SrBiO3 (P21/c) was studied in DFT-r2SCAN, where its Frohlich mass (hole) equals 1.4 m_e and its electron Fröhlich mass equals 0.40 m_e. Zn2SnO4 (P4122) was studied in DFT-r2SCAN, where its Frohlich mass (hole) equals 3.5 m_e and its electron Fröhlich mass equals 0.24 m_e.